DFT results

Mg₆Sn₂Sr [P4/mmm, No. 123] was studied in r2SCAN, where its unit cell volume (Z = 1) equals 232.2 Å³.

Within r2SCAN, HfNbSi₂TaW [Ama2, No. 40] is found to have a unit cell volume of 388.5 Å³ and a number of atoms in the cell of 24.

CeNaSTe [R3m, No. 160] was studied in r2SCAN+rVV10, where its unit cell volume (hexagonal axes, 12 atoms) equals 344.5 Å³.

Mg₃N₃Nb [Cmcm, No. 63] was studied in r2SCAN, where its unit cell volume equals 366.4 Å³, its number of atoms in the cell equals 28 and its volume per atom equals 13.08 Å³.

Within HSE06, Li₂WO₄ (lithium tungsten oxide) [Fmm2, No. 42] is found to have a unit cell volume (28 atoms) of 298.5 Å³.

BaIr₂O₆ [R3, No. 146] was studied in r2SCAN, where its unit cell volume (hexagonal axes, 81 atoms) equals 1253 Å³.

Sr2Au4ZnAgAl4 [C2/m] was studied in r2SCAN, where its unit cell volume (24 atoms) equals 503.3 Å³.

AlN₃Zr₄ [Pm-3m, No. 221] was studied in HSE06, where its unit cell volume equals 111.4 Å³ and its number of atoms in the cell equals 8.

CaH₄Ir₂ [I4₁/a, No. 88] was studied in r2SCAN, where its unit cell volume (28 atoms) equals 269.6 Å³.

Ca₃Li₂MgN₆Si₂ [C2/m, No. 12] was studied in r2SCAN, where its unit cell volume equals 669.2 Å³, its number of atoms in the cell equals 56 and its volume per atom equals 11.95 Å³.

BaPbSc [I4/mmm, No. 139] was studied in r2SCAN+rVV10, where its unit cell volume (Z = 4) equals 415.3 Å³.

As₂GeO₇ [P1, No. 1] was studied in r2SCAN+rVV10, where its unit cell volume equals 253.0 Å³ and its number of formula units Z equals 2.